Sn2AsTeSe3 (C2, No. 5); DFT (PBEsol); volume per atom: 27.6 Å³ per atom
TiCuIn (Cmcm); r2SCAN meta-GGA; bulk modulus: 110 GPa